First-principles data

1. CsTa6Nb12C9O6 (P-31m, no. 162): r²SCAN K0 120 GPa
2. Ba5GeBr5 (C2/m): r²SCAN K0 20 GPa
3. C2H3AgN6O2 (P21/c, no. 14): r2SCAN+rVV10 K0 30 GPa
4. ordered Si0.5Ge0.5O2 (C2221, no. 20): PET-OMAD-S (machine-learned potential) K0 17 GPa
5. Mg2HgTe3 (Cc, no. 9): r2SCAN+rVV10 K0 40 GPa
6. delafossite copper scandium oxide (R-3m, no. 166): r2SCAN+U K0 148 GPa
7. SrPt2Ge (P63/mmc): MACE-MPA-0 (machine-learned potential) K0 80 GPa
8. ordered CuIn0.5Al0.5S2 (I-4, no. 82): r²SCAN K0 80 GPa
9. Ca2Ni4AsP3 (P-4m2): r²SCAN K0 124 GPa
10. Zr4ZnAg3In4 (Imm2, no. 44): PET-MAD-S 1.6 (machine-learned potential) K0 89 GPa
11. NiCdGa (Amm2, no. 38): PET-OMat-S (machine-learned potential) K0 86 GPa
12. MgCd2Sb2 (P-3m1, no. 164): r²SCAN K0 47 GPa
13. NaSbF6 (Ia-3): r²SCAN K0 29 GPa
14. ordered AlP0.25As0.25Sb0.5 (Amm2, no. 38): PBEsol K0 64 GPa
15. iron(II) titanate (P-1, no. 2): r2SCAN+U K0 185 GPa [experiment: FeTiO3 (ilmenite, R-3): bulk modulus = 177 GPa (K' fixed at 4, high-pressure X-ray diffraction)]
16. Sc3CoCu2 (Cmmm): r²SCAN K0 95 GPa